* indium oxide fluoride (InOF) (P4₁2₁2): r²SCAN formation energy from the elements -2.25 eV/atom
* Sc4TiMnNi6 (P-3m1): BEEF-vdW (remark: doubtful: it includes the strain energy of another functional's geometry) formation energy from the elements -0.42 eV/atom
* Ti2WIn (P4/mmm): PET-OMat-S (machine-learned potential) formation energy from the elements -0.18 eV/atom
* TaSnSSe₃ (P3m1): r2SCAN+D3(BJ)-ATM formation energy from the elements -0.69 eV/atom
* Sc₅Ta₄S (I4/mmm): PBEsol formation energy from the elements -0.31 eV/atom
* Ru3Rh (Amm2): r²SCAN formation energy from the elements -0.01 eV/atom
* HfTi₂Nb₄Mo (C2/m): r²SCAN formation energy from the elements 0.00 eV/atom
* C₁₄H₁₆N₂O₆Zn (P-1): r2SCAN+rVV10 formation energy from the elements -0.44 eV/atom
* FeIr₄Si₂ (R-3m): TPSS formation energy from the elements -0.42 eV/atom
* CsInCl₃ (I4/m): HSE06+D3 formation energy from the elements -1.71 eV/atom
* BaIn₂ (Imma): r²SCAN formation energy from the elements -0.66 eV/atom
* Li₄Cr₂Ti₃V₃O₁₆ (P1): r2SCAN+U formation energy from the elements -2.73 eV/atom
* Zr₂AlSb₂ (P2₁): r2SCAN+rVV10 formation energy from the elements -0.68 eV/atom
* NiMnTe₄ (P2/m): r2SCAN+rVV10 formation energy from the elements -0.29 eV/atom
* calcium pyrovanadate (Ca₂V₂O₇) (P-1): r²SCAN formation energy from the elements -3.00 eV/atom
* ZrAgSn (I4/mmm): OFR2 (remark: doubtful: it includes the strain energy of another functional's geometry) formation energy from the elements -0.35 eV/atom